Calculated properties

r²SCAN+U gives NiO6PtRh [P-31c] a unit cell volume of 189.4 Å³ and a number of atoms in the cell of 18.
GFN1-xTB (tight binding) predicts that STi2 [P6_3/mmc] has a unit cell volume of 100.5 Å³, a number of formula units Z of 2 and a volume per atom of 16.75 Å³.
PET-OMat-S (machine-learned potential) gives Co3Fe3Ni [I4mm] a unit cell volume of 157.2 Å³, a number of formula units Z of 2 and a volume per atom of 11.23 Å³.
PBE predicts that Ga2N4NbTa [P-6m2] has a cell volume V (8 atoms) of 81.87 Å³ and a volume per atom of 10.23 Å³.
PBEsol gives AlAsGa2P2 [P3m1] a cell volume V of 126.1 Å³, a number of formula units Z of 1 and a volume per atom of 21.02 Å³.
HSE06 predicts that potassium bifluoride (KHF2) [R-3m] has a unit-cell volume (hexagonal axes, Z = 3) of 209.2 Å³ and a volume per atom of 17.43 Å³.
r²SCAN+rVV10 gives ClK3Te [P2_1/m] a unit cell volume (10 atoms) of 388.7 Å³ and a volume per atom of 38.87 Å³.
vdW-DF2 gives TiRh3B [Pm-3m] a cell volume (5 atoms) of 72.62 Å³.
PBEsol predicts that Al3AsInP3 [P3m1] has a unit-cell volume (8 atoms) of 177.8 Å³.
PBEsol+D3 predicts that ISbZn [P2_1/m] has a unit cell volume of 195.8 Å³ and a number of atoms in the cell of 6.
MACE-MPA-0+D3(BJ) (machine-learned potential) gives AsSI [P-1] (remark: doubtful) a conventional cell volume of 166.2 Å³ and a number of formula units Z of 2.
r2SCAN gives GaMn6Sn5Zr [P-6m2] a unit-cell volume of 235.9 Å³ and a number of atoms in the cell of 13.